Crystal & Symmetry & Theory & Result \\
\hline
PbHg4S3Te2 & I4/mmm & DFT (PBEsol) & conventional cell volume 485.2 Å³; number of formula units Z 2 \\
Cs2In3Br9 & P-3m1 & r2SCAN+rVV10 & cell volume V (Z = 1) 465.1 Å³ \\
MgZn$_4$O$_5$ & R$\bar{3}$m & r2SCAN meta-GGA & unit-cell volume (hexagonal axes) 289.0 Å³; number of formula units Z 3 \\
Ti$_6$HfNb$_2$In$_3$ & Cmmm & r2SCAN meta-GGA & unit cell volume 448.1 Å³; number of atoms in the cell 24; volume per atom 18.67 Å³ \\